Computed values

| compound | symmetry | case | method | remark | result |
|---|---|---|---|---|---|
| melt-quenched amorphous WO3 | - | oxygen-site chlorine, average over sites | HSE06 | this method missed its lab check; a learned potential made the glass; only 1 of 6 sites gave a value | vertical level position in the gap measured from EV, charge change -1 to 0 2.45 eV; vertical transition level (-1 → 0), depth below the conduction band minimum 1.48 eV |
| orthorhombic potassium strontium orthophosphate | Pnma | - | r2SCAN+rVV10 | - | ρ_calc 3.82 g/cm^3; energy above the lowest-energy combination of other phases -40 meV atom⁻¹; cohesion energy 5.51 eV atom⁻¹ |
| cubic indium monophosphide | F-43m | indium-site cadmium | HSE06 | - | total spin moment for q = -1 0 Bohr magnetons |
| monoclinic ZnN6 | C2 | biaxially strained by +1.6% in the (010) plane | r2SCAN | doubtful | effective mass of electrons 1.31 mₑ |
| Ti5Sb3N | P63/mcm | - | r2SCAN | - | ħω_p 2.02 eV; RMS Fermi velocity 1.90 ×10⁵ m/s; product of electrical resistivity ρ and carrier mean free path λ 26.0 ×10⁻¹⁶ Ω m²; minimum plasma frequency 1.54 eV; largest principal value of ωp 2.75 eV; ρ × λ (best axis) 15.3 ×10⁻¹⁶ Ω m² |
| orthorhombic Y2FeB10 | Pbam | - | r2SCAN | - | bulk elastic modulus 187 GPa |
| SnS2 | Fd-3m | neutral S vacancy, S-rich | r2SCAN | - | net magnetic moment change Δμ 0.0 Bohr magnetons |
| tetragonal Ag2HgSiSe4 | I-42m | - | r2SCAN with spin–orbit coupling | The undoped crystal's own electrons and holes change the coefficient by 10 μV/K or more up to 10¹⁹ per cm³ at 600 K and up to 10²⁰ at 900 K, and the second set's often at heavier doping and lower temperature too. Those values, of which some even have their sign reversed, hang on the gap, and on giving electrons and holes the same relaxation time. r2SCAN usually makes a gap too narrow. HSE06 gives these bands a gap of 0.94 eV | thermopower of the undoped material at room temperature assuming DOS-proportional scattering -507 uV/K; thermopower of the undoped material at 600 K assuming DOS-proportional scattering -231 uV/K; thermopower of the undoped material at 900 K assuming DOS-proportional scattering -148 uV/K |